Simulation summary

compound	theory	remark	result
F-43m ZnTe(110) on P21/c HfO2(10-1)	r2SCAN+rVV10 with HSE06 band edges	-	VBO (ZnTe relative to HfO2) 2.33 eV; CBO (ZnTe relative to HfO2) -1.30 eV
P42/mnm MgF2(100) on I-42d CuPN2(101)	r2SCAN+rVV10 with HSE06 band edges	-	VBO (MgF2 relative to CuPN2) -4.69 eV; CBO (MgF2 relative to CuPN2) 1.65 eV
cubic RbI(100)/tetragonal Zr3GeO8(001)	r2SCAN+rVV10 with HSE06 band edges	-	VBO (RbI relative to Zr3GeO8) 1.78 eV; CBO (RbI relative to Zr3GeO8) 0.669 eV
rhombohedral CuCrO2(1-102)/tetragonal BaHCl(001)	r2SCAN+rVV10 with HSE06 band edges	-	VBO (CuCrO2 relative to BaHCl) 0.954 eV; CBO (CuCrO2 relative to BaHCl) -0.219 eV
trigonal CaMg2As2(0001)/orthorhombic MoO3(100)	r2SCAN+rVV10 with HSE06 band edges	-	VBO (CaMg2As2 relative to MoO3) 2.81 eV; CBO (CaMg2As2 relative to MoO3) 1.45 eV
Pm-3m BaZrO3(110) on P212121 BaSiO3(001)	r2SCAN+rVV10 with HSE06 band edges	-	VBO (BaZrO3 relative to BaSiO3) 0.71 eV; CBO (BaZrO3 relative to BaSiO3) -1.07 eV
R-3m KLaTe2(01-12) on R-3 CaPdF6(11-20)	r2SCAN+rVV10 with HSE06 band edges	-	VBO (KLaTe2 relative to CaPdF6) 3.29 eV; CBO (KLaTe2 relative to CaPdF6) 0.81 eV
orthorhombic BaPdS2(110)/tetragonal CuInTe2(103)	r2SCAN+rVV10 with HSE06 band edges	-	VBO (BaPdS2 relative to CuInTe2) -0.60 eV; CBO (BaPdS2 relative to CuInTe2) -0.23 eV
P63/mmc InSe(0001) on R3m MoS2(0001)	r2SCAN+rVV10 with HSE06 band edges	-	VBO (InSe relative to MoS2) 0.0184 eV; CBO (InSe relative to MoS2) -0.271 eV
orthorhombic ScAlN2(010) [wurtzite (10-10)]/HfO2(001) [Pbca]	r2SCAN+rVV10 with HSE06 band edges	-	VBO (ScAlN2 relative to HfO2) 2.62 eV; CBO (ScAlN2 relative to HfO2) 0.82 eV
tetragonal AgYTe2(100)/SnSe(100) [Pnma]	r2SCAN+rVV10 with HSE06 band edges	-	VBO (AgYTe2 relative to SnSe) -1.08 eV; CBO (AgYTe2 relative to SnSe) -0.628 eV
cubic NaCl(100)/orthorhombic Sb2S3(100)	r2SCAN+rVV10 with HSE06 band edges	-	VBO (NaCl relative to Sb2S3) -1.92 eV; CBO (NaCl relative to Sb2S3) 2.98 eV
cubic CuI(110)/cubic InAs(110), coincidence cell 2	r2SCAN+rVV10 with dielectric-dependent hybrid r2SCAN band edges	this method missed its lab check	VBO (CuI relative to InAs) -0.20 eV; CBO (CuI relative to InAs) 2.45 eV
monoclinic Ca3WO6(010)/cubic ErNiSb(110)	r2SCAN+rVV10 with HSE06 band edges	4f levels left out	VBO (Ca3WO6 relative to ErNiSb) -4.07 eV; CBO (Ca3WO6 relative to ErNiSb) 0.149 eV
P63/mmc WSe2(0001) on Pmc21 ScAlN2(010) [wurtzite (10-10)], fit 2	r2SCAN+rVV10 with HSE06 band edges	-	VBO (WSe2 relative to ScAlN2) -0.0892 eV; CBO (WSe2 relative to ScAlN2) -2.88 eV
C2/c Li3TaO4(001) on P42/mnm MnO2(110)	r2SCAN+rVV10 with HSE06 band edges	-	VBO (Li3TaO4 relative to MnO2) -0.71 eV; CBO (Li3TaO4 relative to MnO2) 3.67 eV
cubic ZnAl2O4(100)/cubic CoO(100)	r2SCAN+rVV10 with HSE06 band edges	-	VBO (ZnAl2O4 relative to CoO) -3.43 eV; CBO (ZnAl2O4 relative to CoO) -1.00 eV
P63mc CdSe(11-20) on I-42d CaGeN2(110)	r2SCAN+rVV10 with HSE06 band edges	-	VBO (CdSe relative to CaGeN2) 0.39 eV; CBO (CdSe relative to CaGeN2) -2.16 eV
tetragonal Pb2ZrTiO6(100) [perovskite (110)]/orthorhombic LaLuO3(100)	r2SCAN+rVV10 with HSE06 band edges	-	VBO (Pb2ZrTiO6 relative to LaLuO3) 0.66 eV
I4/mmm Rb2HgO2(110) on Pnma GeSe(100)	r2SCAN+rVV10 with HSE06 band edges	-	VBO (Rb2HgO2 relative to GeSe) -2.48 eV; CBO (Rb2HgO2 relative to GeSe) -0.420 eV
tetragonal Ba2ZnN2(001)/tetragonal SnO2(100), coincidence cell 3	r2SCAN+rVV10 with HSE06 band edges	-	VBO (Ba2ZnN2 relative to SnO2) 3.33 eV; CBO (Ba2ZnN2 relative to SnO2) 1.66 eV
I4/mmm Ca4Sb2O(001) on P63/mmc MoSe2(0001)	r2SCAN+rVV10 with HSE06 band edges	-	VBO (Ca4Sb2O relative to MoSe2) 0.832 eV; CBO (Ca4Sb2O relative to MoSe2) 0.795 eV
tetragonal Zr3GeO8(103)/tetragonal AlInP2(100) [zincblende (110)]	r2SCAN+rVV10 with HSE06 band edges	-	VBO (Zr3GeO8 relative to AlInP2) -2.73 eV; CBO (Zr3GeO8 relative to AlInP2) 0.80 eV
tetragonal SrWO4(101)/rhombohedral InSe(0001)	r2SCAN+rVV10 with HSE06 band edges	-	VBO (SrWO4 relative to InSe) -1.18 eV; CBO (SrWO4 relative to InSe) 3.64 eV
hexagonal ZnO(10-10)/orthorhombic NdBO3(101)	r2SCAN+rVV10 with HSE06 band edges	4f levels left out	VBO (ZnO relative to NdBO3) 0.390 eV; CBO (ZnO relative to NdBO3) -3.51 eV
cubic BAs(110)/cubic InAs(110)	r2SCAN+rVV10 with HSE06 band edges	-	VBO (BAs relative to InAs) -0.164 eV; CBO (BAs relative to InAs) 1.30 eV
tetragonal Bi2MgO6(110)/cubic GaAs(110)	r2SCAN+rVV10 with HSE06 band edges	-	VBO (Bi2MgO6 relative to GaAs) -1.47 eV; CBO (Bi2MgO6 relative to GaAs) -1.70 eV
rhombohedral KNdTe2(10-14)/tetragonal SnO2(100), coincidence cell 2	r2SCAN+rVV10 with HSE06 band edges	4f levels left out	VBO (KNdTe2 relative to SnO2) 3.13 eV; CBO (KNdTe2 relative to SnO2) 1.86 eV
tetragonal SrO2(001)/cubic Mg2Sn(111)	r2SCAN+rVV10 with HSE06 band edges	-	VBO (SrO2 relative to Mg2Sn) -3.24 eV; CBO (SrO2 relative to Mg2Sn) 1.43 eV
monoclinic Ag2SiS3(001)/orthorhombic CaBr2(010)	r2SCAN+rVV10 with HSE06 band edges	-	VBO (Ag2SiS3 relative to CaBr2) 1.90 eV; CBO (Ag2SiS3 relative to CaBr2) -1.48 eV
tetragonal BaSe3(100)/hexagonal CaIn2P2(0001)	r2SCAN+rVV10 with HSE06 band edges	-	VBO (BaSe3 relative to CaIn2P2) -1.72 eV; CBO (BaSe3 relative to CaIn2P2) -1.00 eV
Fm-3m Na2Se(111) on F-43m ZnSe(111)B, fit 4	r2SCAN+rVV10 with HSE06 band edges	-	VBO (Na2Se relative to ZnSe) 0.178 eV; CBO (Na2Se relative to ZnSe) 0.784 eV